Calculated properties

tetragonal Ge1 Sb1 Zr1 (space group P4/nmm) / r2SCAN / unit-cell volume (Z = 2): 127.2 Å³ / volume per atom: 21.20 Å³
Sr2Au3Si (space group R-3m) / optB88-vdW / unit-cell volume (hexagonal axes, 18 atoms): 404.6 Å³
rhombohedral In1 Pb1 Rh3 S2 (space group R-3m) / r2SCAN / unit-cell volume (hexagonal axes): 385.8 Å³ / number of atoms in the cell: 21
Hf5N5O2 (space group C2/m) / AM05 / unit-cell volume (24 atoms): 273.9 Å³
tetragonal Al8 Eu1 Ga4 (space group I4/mmm) / PBE+U / unit-cell volume (Z = 2): 489.8 Å³ / volume per atom: 18.84 Å³
KZrS2 (space group R-3m) / r²SCAN+rVV10 / unit-cell volume (hexagonal axes, 12 atoms): 266.0 Å³
ZnPbSn2O6 (space group R3) / MACE-MPA-0 (machine-learned potential) / unit-cell volume (hexagonal axes, Z = 3): 392.7 Å³ / volume per atom: 13.09 Å³
hexagonal C2 Ti1 W1 (space group P63/mmc) / r2SCAN / unit-cell volume: 166.2 Å³ / number of formula units Z: 4
orthorhombic Ba4 Bi4 Mg1 Zn1 (space group I222) / r2SCAN / unit-cell volume (20 atoms): 776.8 Å³
hexagonal europium (Eu) (space group P63/mmc) / r2SCAN / unit-cell volume (2 atoms): 84.10 Å³
α-lithium uranyl phosphate / r2SCAN / unit-cell volume (Z = 4): 473.0 Å³
KMg2GaO4 (space group I-42m) / MACE-MPA-0 (machine-learned potential) / unit-cell volume (Z = 2): 217.7 Å³ / volume per atom: 13.61 Å³
trigonal Cd1 O6 Zn5 (space group P31m) / PBE / unit-cell volume (12 atoms): 157.1 Å³
trigonal Ag6 Ba2 In1 (space group P-3m1) / r2SCAN / unit-cell volume (Z = 1): 224.6 Å³
monoclinic Cr2 Re1 W1 Zr2 (space group C2/m) / PBEsol / unit-cell volume (Z = 2): 193.7 Å³
trigonal Ge1 S1 Sb4 Te6 (space group P-3m1) / vdW-DF3-opt1 / unit-cell volume: 359.2 Å³ / number of formula units Z: 1 / volume per atom: 29.93 Å³